Computed values

Crystal	Space group	Case	Theory	Remark	Result	experimental value
TaAlO4	C2/m, no. 12	(001) slab	band alignment (HSE06, as a correction to r²SCAN)	about 0.4 eV more on a face of like energy	HSE06 valence band offset (hole barrier) from cubic SiC 1.72 eV	-
Zn2Rh3Ti2	C2/m, no. 12	-	DFT (r2SCAN)	-	E_f -0.69 eV per atom	-
Al2Pt9Ta	P4/mmm, no. 123	-	DFT (r2SCAN)	-	absorption cross section per particle volume (C_abs/V) for a small sphere immersed in water, 400 to 700 nm 8.3 μm²/μm³; absorption cross section per particle volume (C_abs/V) for a small sphere immersed in water, 700 to 1350 nm 2.7 μm²/μm³	-
rhombohedral Sb	R-3m, no. 166	neutral monovacancy, Sb-rich	r²SCAN+rVV10	-	energy of formation 1.41 eV	Sb (rhombohedral, R-3m): vacancy formation energy = 1.4 eV
Cu3Pd2La3	Cmcm, no. 63	-	DFT (r2SCAN)	-	computed electronic band gap 0.00 eV	-
inverse Heusler NiFe2Si	-	-	DFT (r2SCAN)	metallic, and in good metals electrons carry most of the heat	electronic thermal conductivity at 300 K from the Wiedemann–Franz law (PBEsol) 67 W/(m·K); ratio of bulk modulus to shear modulus 2.23; longitudinal speed of sound 6.74 km/s; vt 3.57 km/s; Debye sound velocity vD 3.99 km/s; Debye temperature (ΘD) 532 K; κ_min 1.5 W/(m·K)	-
Ta2Si on AlN(0001)	-	-	r²SCAN with HSE06 band edges	this method failed its lab check	Schottky barrier Φn 2.06 eV; Schottky barrier Φp 3.54 eV	-
CaNi2B2	C2/c	-	DFT (r2SCAN)	-	DOS(EF) 0.21 per eV per atom	-
V5TiC4N2	C2, no. 5	-	DFT (r2SCAN)	-	E_f -0.89 eV per atom	-
NaLiMg2I6	Cm	-	DFT-PBEsol	-	lowest q = 0 optical phonon frequency ν_opt (minus sign if imaginary) 20.78 cm⁻¹; ε∞ (isotropic average) 3.699; static refractive index n(0) averaged over directions 1.923	-
SrK4Cl6	R-3c, no. 167	-	r²SCAN+rVV10	-	m*_DOS (electrons) 0.45 m_0; conduction band effective density of states Nc at 300 K 7.6e+18 per cm³; CB1–CB2 separation 1.14 eV; mh* 12 m_0; mdh* 19 m_0; Nv at 300 K 2.1e+21 per cm³	-
CoIrZrHf	F-43m, no. 216	-	DFT-PBEsol	not the ground state	E_f -0.59 eV per atom	-